Computed values

Cs3LiBr4 [Pnma] by r2SCAN+rVV10 => average Cs Bader charge 0.84 e, average Li Bader charge 0.89 e, average Br Bader charge -0.85 e
K3 La1 O8 P2 [P21/m] by DFT-r2SCAN (remark: has imaginary modes) => high-frequency dielectric constant 2.74, index of refraction 1.66, birefringence Δn 0.045, reflectance in the transparent region below the gap 0.061, electronic polarizability αe 17.9 Å³ per formula unit, highest polar LO phonon frequency 1123 cm⁻¹